Simulation summary

With r²SCAN+rVV10, we obtain for TlCuSbBr6 in C2, No. 5 a spacing between the uppermost valence band and the next one of like spin of 0.02 eV.
Calculations on Ag2MnGeTe4 in I-42m, No. 121 with r²SCAN+rVV10 yield a spacing between the uppermost valence band and the next one of like spin of 0.00 eV.
Calculations on Rb2RhF6 in P-3m1 with r2SCAN meta-GGA yield a spacing between the uppermost valence band and the next one of like spin of 0.00 eV.
With r²SCAN+U, we obtain for K3NiPd3O8 in C2/m a spacing between the uppermost valence band and the next one of like spin of 0.10 eV.
With r2SCAN meta-GGA, we obtain for CaAgF5 in P-1, No. 2 a spacing between the uppermost valence band and the next one of like spin of 0.25 eV.
Calculations on C5H8Cl3MnNO in P2_1/c, No. 14 with r²SCAN+rVV10 yield a spacing between the uppermost valence band and the next one of like spin of 0.00 eV.
With r²SCAN+rVV10, we obtain for Eu4OBr6 in P63mc a spacing between the uppermost valence band and the next one of like spin of 0.00 eV.
With r2SCAN meta-GGA, we obtain for Ba2CaOs3O12 in C2 a spacing between the uppermost valence band and the next one of like spin of 0.10 eV.